monoclinic Na2TlPuBr8 in #10
functional: r²SCAN+U
net magnetic moment: 0.00 μB/formula unit

triclinic Na4SnGeBr2Cl6 in #1
functional: r²SCAN+rVV10
net magnetic moment: 0.00 μB/formula unit

rhombohedral ZnSc2CrO6 in #146
functional: r²SCAN+U
net magnetic moment: 2.0 μB/formula unit

B20 MnSi
functional: LDA
net magnetic moment: 0.97 μB/formula unit

Na2RaSiO4 in P21
functional: r2SCAN
net magnetic moment: 0.00 μB/formula unit

orthorhombic GeSe in #63
functional: optB86b-vdW
net magnetic moment: 0.00 μB/formula unit

tetragonal MgAlHf2N4 in #123
functional: r2SCAN
net magnetic moment: 0.00 μB/formula unit

hexagonal Lu2(O2)3 in #194
functional: r2SCAN
net magnetic moment: 0.00 μB/formula unit

orthorhombic Ba3Ga2N4 in #52
functional: HSE06
net magnetic moment: 0.00 μB/formula unit

trigonal Fe3V3Mo2O18 in #143
functional: r²SCAN+U
net magnetic moment: 0.00 μB/formula unit

monoclinic Cs2TlSn2 in #15
functional: PBE
net magnetic moment: 0.00 μB/formula unit

hexagonal SmTc2 in #194
functional: PBE
remark: 4f moments left out
net magnetic moment: 0.00 μB/formula unit

wurtzite-derived CdGeN2
functional: HSE06
net magnetic moment: 0.00 μB/formula unit

monoclinic (NO2)AlF4 in #14
functional: r²SCAN+rVV10
net magnetic moment: 0.00 μB/formula unit

hexagonal ZrTiTaB6 in #187
functional: r2SCAN
net magnetic moment: 0.00 μB/formula unit

monoclinic AgFe4F14 in #14
functional: HSE06
net magnetic moment: 0.00 μB/formula unit